DFT results

When the cesium copper iodide CsCuI3 [P6_3/mmc] is calculated with PBE, the volume of the conventional unit cell is 398.2 Å³ and the number of atoms in the cell is 10.
When BaRh3Cu2 [P6/mmm] is calculated with LDA, the volume of the conventional unit cell is 98.31 Å³, the number of formula units Z is 1 and the volume per atom is 16.39 Å³.
We ran PBE+U on the europium cobalt boride Eu2CoB10 [Pbam] and found that its unit-cell volume is 269.6 Å³ and its number of atoms in the cell is 26.
We ran PET-OMat-S (machine-learned potential) on the gallium aluminum antimonide Ga5AlSb6 [Pm] and found that its unit-cell volume (Z = 1) is 360.6 Å³.
We ran PET-OMat-S (machine-learned potential) on PtCo2NiB4 [Pm] and found that its unit cell volume is 69.05 Å³ and its number of formula units Z is 1.
When CaCoS2O8 [C2/m] is calculated with PET-OMat-S (machine-learned potential), the volume of the conventional unit cell is 309.8 Å³ and the number of formula units Z is 2.
We ran rev-vdW-DF2 on the hafnium platinum telluride Hf3PtTe8 [P-3m1] and found that its conventional cell volume is 346.7 Å³ and its number of atoms in the cell is 12.
We ran r2SCAN+U on the potassium nickel chromium fluoride KNiCrF6 [F-43m] and found that its volume of the unit cell (36 atoms) is 482.0 Å³.
We ran r2SCAN on zinc oxide (ZnO) [F-43m] and found that its cell volume V (8 atoms) is 94.72 Å³.
We ran r2SCAN on intermetallic YCoNiGa2 [I-4m2] and found that its unit cell volume is 162.2 Å³ and its number of atoms in the cell is 10.
When rock-salt InN [Fm-3m] is calculated with r2SCAN+rVV10, the conventional cell volume (8 atoms) is 100.0 Å³ and the volume per atom is 12.50 Å³.
We ran vdW-DF2 on the hafnium niobium carbide HfNbC [Cm] and found that its conventional cell volume is 285.9 Å³ and its number of formula units Z is 6.